Simulation summary

According to BLYP, tetragonal InBP2 (space group #115) (remark: doubtful: the cell and its end members may not have kept one structure) has an alloy formation enthalpy from the F-43m parent compounds InP and BP of 392.2 meV/atom.